Simulation summary

## SrMgO4 (C2)
PBEsol results
calculated band gap E_g: 2.86 eV

## Cs2PdSb2 (Cmcm, no. 63)
r²SCAN+rVV10 results
density of states effective mass for electrons: 1.8 m_e
effective density of states for electrons at room temperature: 5.8e+19 cm⁻³
ΔE to next CB: 0.19 eV
effective mass of holes: 1.5 m_e
density of states effective mass of holes: 3.6 m_e
effective density of states in the valence band at room temperature: 1.7e+20 cm⁻³